Calculated properties

crystal; space group; theory; result
SrGe2O5; C2/c; r2SCAN meta-GGA; "phonon band centre 385 cm⁻¹; TD derived from the average phonon frequency 739 K; ZPE 71.7 meV/atom; specific heat at constant volume at 298 K 0.471 kJ/(kg K)"
diindium pentatelluride(I); -; r²SCAN+rVV10; "centroid of the In-projected phonon DOS 111 cm⁻¹; centroid of the Te-projected phonon DOS 94 cm⁻¹"
CaMg3O4; Pmmm; r2SCAN meta-GGA; "centroid of the Ca-projected phonon DOS 298 cm⁻¹; centroid of the Mg-projected phonon DOS 307 cm⁻¹; centroid of the O-projected phonon DOS 405 cm⁻¹"
Ba2GeO4 (dibarium germanate); P21/m; r2SCAN meta-GGA; "centroid of the Ba-projected phonon DOS 97 cm⁻¹; centroid of the Ge-projected phonon DOS 292 cm⁻¹; centroid of the O-projected phonon DOS 383 cm⁻¹"
RbBiTe2; R-3m; r²SCAN+rVV10; "centroid of the Rb-projected phonon DOS 73 cm⁻¹; centroid of the Bi-projected phonon DOS 67 cm⁻¹; centroid of the Te-projected phonon DOS 87 cm⁻¹"
Sr3La(CN2)2F5; Cm; r2SCAN meta-GGA; "centroid of the Sr-projected phonon DOS 139 cm⁻¹; centroid of the La-projected phonon DOS 138 cm⁻¹; centroid of the C-projected phonon DOS 855 cm⁻¹; centroid of the N-projected phonon DOS 538 cm⁻¹; centroid of the F-projected phonon DOS 261 cm⁻¹"